Within r²SCAN, NiSn2 (Cmce) is found to have a ρλ product along the least favorable axis of 21.4 ×10⁻¹⁶ Ω m².